DFT results

r2SCAN predicts that ordered CoGa0.5Al0.5 [Fm-3m] has a unit cell volume (16 atoms) of 184.2 Å³.